Calculated properties

amorphous Ti0.8Lu0.2O1.9 on GaN
functional: r2SCAN with hybrid band edges
remark: a learned potential made the glass
band offset VBM(GaN) − VBM(Ti0.8Lu0.2O1.9): 0.757 eV

film of LaW on a-SiO2
functional: r2SCAN with HSE06 band edges
remark: a learned potential made the glass; doubtful
Schottky barrier height for holes: 6.04 eV